Simulation summary

Ba2PtSe (space group #123)
functional: PBEsol
unit cell volume (4 atoms): 132.3 Å³

YW4Cu3O12 (space group #204)
functional: MACE-MPA-0 (machine-learned potential)
unit cell volume (40 atoms): 466.3 Å³

HfCoGa5 (space group #123)
functional: LDA
unit cell volume (7 atoms): 105.0 Å³

Sc2CoIr5B2 (space group #127)
functional: r²SCAN
unit cell volume (20 atoms): 264.0 Å³
volume per atom: 13.20 Å³

Ca2Ga2In (space group #71)
functional: r²SCAN+SOC
unit cell volume (10 atoms): 248.5 Å³

cuprous tetrachloroaluminate (space group #82)
functional: LDA
unit cell volume (12 atoms): 259.5 Å³
volume per atom: 21.63 Å³

BaSr2Sn3O9 (space group P-3m1)
functional: MACE-MPA-0 (machine-learned potential)
unit cell volume (Z = 1): 212.1 Å³
volume per atom: 14.14 Å³

ThCu2Ge2 (space group #139)
functional: r²SCAN
unit cell volume (10 atoms): 175.4 Å³

Si2CGe (space group #156)
functional: PET-OMAD-S (machine-learned potential)
unit cell volume: 119.7 Å³
number of formula units Z: 2
volume per atom: 14.97 Å³

Ti17S20 (space group #160)
functional: r²SCAN
unit cell volume (hexagonal axes): 1776 Å³
number of formula units Z: 3

Li4MnO4F (space group #82)
functional: HSE06
unit cell volume: 205.8 Å³
number of formula units Z: 2

Ti2Mn2CoRhSi2 (space group P-4m2)
functional: r²SCAN
unit cell volume: 96.08 Å³
number of formula units Z: 1